Q: What does r2SCAN give for NbHfC₂ [R-3m, No. 166]?
A: The formation energy per atom is -0.88 eV atom⁻¹.